crystal; space group; system; functional; remark; result
BaSc2Si3O10; P21/m; V on Sc's site; HSE06; -; "charge-state transition level (2+/+) referenced to the VBM 0.69 eV; charge-state transition level (2+/+) under the CBM 6.14 eV; charge-state transition level (+/0) referenced to the VBM 1.99 eV; charge-state transition level (+/0) under the CBM 4.85 eV; charge-state transition level (0/-) referenced to the VBM 4.37 eV; charge-state transition level (0/-) under the CBM 2.47 eV"
aluminum nitride (AlN); -; defect pair of magnesium at the aluminum position and beryllium at the aluminum position; r2SCAN; -; "charge-state transition level (+/0) referenced to the VBM -0.22 eV; charge-state transition level (0/-) referenced to the VBM 0.27 eV; charge-state transition level (-/2-) referenced to the VBM 1.20 eV"
strontium disulfide (SrS2); I4/mcm, #140; chlorine at the sulfur position; r²SCAN with HSE06 band edges; further charges may be stable; "charge-state transition level (0/-) referenced to the VBM 0.94 eV; charge-state transition level (0/-) under the CBM 1.41 eV"
Ta3SBr7; Cm; Te on Br's site, site 2a at 0.44 0 0.27; HSE06; -; "charge-state transition level (0/-) referenced to the VBM 0.96 eV; charge-state transition level (0/-) under the CBM 0.63 eV"
Y3ONS2; C2/m, #12; fluorine at the oxygen position; HSE06; further charges may be stable; "charge-state transition level (+/0) referenced to the VBM 3.16 eV; charge-state transition level (+/0) under the CBM 0.07 eV"
melt-quenched amorphous LaAlO3; -; hafnium at the lanthanum position, mean over sites; r2SCAN; "the same calculation in HSE06 failed its lab check; a learned potential made the glass"; "charge-state transition level (+/0) referenced to the VBM 3.89 eV; charge-state transition level (0/-) referenced to the VBM 3.91 eV; charge-state transition level (+/-) referenced to the VBM 3.90 eV"
Cd(CH4N2S)2(SCN)2·2H2O; P-1; In on Cd's site; HSE06; -; "charge-state transition level (+/0) referenced to the VBM 2.88 eV; charge-state transition level (+/0) under the CBM 1.85 eV; charge-state transition level (0/-) referenced to the VBM 2.90 eV; charge-state transition level (0/-) under the CBM 1.84 eV"
zinc tetraphosphide (ZnP4); P4_12_12, #92; selenium at the phosphorus position, site 8b at 0.01 0.9 0.13; r²SCAN with HSE06 band edges; further charges may be stable; "charge-state transition level (+/-) referenced to the VBM 1.11 eV; charge-state transition level (+/-) under the CBM 0.44 eV"
Ag3NbSe2S2; Cmm2, #35; fluorine at the sulfur position; HSE06; -; "charge-state transition level (+/0) referenced to the VBM 1.22 eV; charge-state transition level (+/0) under the CBM 1.07 eV; charge-state transition level (0/-) referenced to the VBM 1.91 eV; charge-state transition level (0/-) under the CBM 0.38 eV"
monoclinic zirconium dioxide; -; defect pair of an interstitial hydrogen atom and strontium at the zirconium position; r2SCAN; the host may rearrange around Sr_Zr–H_i(+1); charge-state transition level (+/-) referenced to the VBM 0.35 eV
cubic scandia; -; nitrogen at the oxygen position; r2SCAN; -; "charge-state transition level (4+/2+) referenced to the VBM 0.50 eV; charge-state transition level (2+/0) referenced to the VBM 1.02 eV; charge-state transition level (0/-) referenced to the VBM 1.45 eV"
ZnGeAsP; Cc; Sb on Ge's site; HSE06; -; "charge-state transition level (+/0) referenced to the VBM 1.39 eV; charge-state transition level (+/0) under the CBM 0.21 eV; charge-state transition level (0/-) referenced to the VBM 1.58 eV; charge-state transition level (0/-) under the CBM 0.03 eV"